Computed values

isotropic Eliashberg theory in r²SCAN gives HfGe2 (Cmcm) a r2SCAN superconducting transition temperature from isotropic Eliashberg theory of 0.0 K. As measured, HfGe2 (Cmcm) has a superconducting temperature of 2.2 K.
isotropic Eliashberg theory in r²SCAN predicts that Nb4Be2C5 (P-3m1) has a r2SCAN superconducting transition temperature from isotropic Eliashberg theory of 5.3 K.